Formula & Space group & Functional & r2SCAN volume at 300 K including vibrational effects [A^3/atom] \\
\hline
GaSiO$_3$ & #162 & r2SCAN, at 300 K with vibrations & 11.52 \\
TiPt$_2$O$_6$ & #162 & r2SCAN+rVV10, at 300 K with vibrations & 11.70 \\